Cs1 Cu1 F6 Pb1 (space group Imma)
functional: r²SCAN shifted to the HSE06 gap
refractive index at long wavelengths: 1.80
electronic permittivity: 3.24
refractive index at 589 nm: 2.11
birefringence at long wavelengths: 0.073
birefringence at 589 nm: 0.415
onset of direct absorption at 1 per μm: 1.60 eV

AgIn4AlSe8 (space group P-42m)
functional: r²SCAN+rVV10
remark: without LO-TO splitting
highest zone-center phonon: 362 cm⁻¹

H1 Si1 (space group P-3m1)
functional: HSE06+D3
magnetic moment: 0.00 μB per atom

Br4 Cl2 In1 Rb1 Sn1 (space group C2), -2.4% biaxial strain parallel to (001)
functional: HSE06+BSE
binding energy of the lowest direct exciton: 1.198 eV

CuWF8 (space group P21)
functional: r²SCAN+rVV10
density: 4.81 g/cm³
energy above competing phases: 45 meV/atom
cohesive energy: 4.51 eV/atom

LiBC (lithium borocarbide) (space group P63/mmc)
functional: r²SCAN
shear modulus: 140 GPa
Young's modulus: 324 GPa

RbYVCl6 (space group P-31c)
functional: r²SCAN+U+rVV10
field gradient Vzz (Rb): -2.73 ×10²¹ V/m²
field gradient's asymmetry (Rb): 0.00
quadrupole coupling size (Rb): 8.82 MHz
highest NQR line (Rb): 4.41 MHz
field gradient Vzz (Y): 1.27 ×10²¹ V/m²
field gradient's asymmetry (Y): 0.00

Ba3Cu4Zn2 (space group C2/m)
functional: r²SCAN
mean Bader charge (Ba): 1.09 e
mean Bader charge (Cu): -0.66 e
mean Bader charge (Zn): -0.32 e

ScAlCO (space group R-3m)
functional: r²SCAN
remark: without LO-TO splitting
highest zone-center phonon: 759 cm⁻¹

Pm-3m Rb3AuO(100) on Fm-3m MgS(100)
functional: r²SCAN+rVV10 with HSE06 band edges
valence offset (film less substrate): 0.81 eV
conduction offset (film less substrate): -2.05 eV

In2 P4 Sr3 (space group Pnnm)
functional: r²SCAN+rVV10
electron mass (along c): 0.15 m_e
electron mass (along a): 0.23 m_e
electron mass (along b): 0.36 m_e

Cu1 I1 P4 Se4 (space group Cmce)
functional: r²SCAN+rVV10
mean on site force constant (Cu): 84 N/m
mean on site force constant (P): 207 N/m
mean on site force constant (Se): 132 N/m
mean on site force constant (I): 58 N/m

C28H16Cu2FeN12 (space group P-1), sulfur atom occupying a nitrogen lattice site, 2i site at (0.2, 0.79, 0.02), in equilibrium with the host's decomposition products
functional: r²SCAN+rVV10 with HSE06 band edges
formation energy with Fermi level in mid gap: 3.18 eV

Ca1 Fe1 O14 P4 V1 (space group P1)
functional: r²SCAN+U shifted to the HSE06 gap
calculated onset above band gap: 0.03 eV
onset of direct absorption at 10 per μm: 4.50 eV
direct absorption at 589 nm: 0.00 per μm
efficiency of an ideal solar cell 0.5 μm thick by direct absorption: 7.4 %

BaZnAs2 (space group Pnma)
functional: r²SCAN+rVV10
density: 5.87 g/cm³
energy above competing phases: 23 meV/atom
cohesive energy: 3.39 eV/atom
states at Fermi level: 0.04 per eV per atom

high-pressure uranium(VI) oxide
functional: r²SCAN
density: 8.80 g/cm³
energy above competing phases: 17 meV/atom
cohesive energy: 6.71 eV/atom
expt.: density 8.85 g/cm³ (η, X-ray)